DFT results

r²SCAN+rVV10 gives CsMgAsCl6 (P312) an energy spacing of the two uppermost valence bands of 0.89 eV.

r2SCAN meta-GGA predicts that ZnBiLiO4 (No. 74) has an energy spacing of the two uppermost valence bands of 0.30 eV.

r²SCAN+rVV10 predicts that SrLiNa2Br5 (No. 36) has an energy spacing of the two uppermost valence bands of 0.00 eV.

r²SCAN+rVV10 predicts that SnBa2Te2S2 (No. 11) has an energy spacing of the two uppermost valence bands of 0.45 eV.

r2SCAN meta-GGA gives HfLa2SrO6 (No. 146) an energy spacing of the two uppermost valence bands of 0.05 eV.

r²SCAN+rVV10 gives Rb2ThS3 (C2/m) an energy spacing of the two uppermost valence bands of 0.13 eV.

r²SCAN+rVV10 gives RbCuZrSe3 (P21/m) an energy spacing of the two uppermost valence bands of 0.27 eV.

r2SCAN meta-GGA predicts that orthorhombic YF3 (No. 62) has an energy spacing of the two uppermost valence bands of 0.00 eV.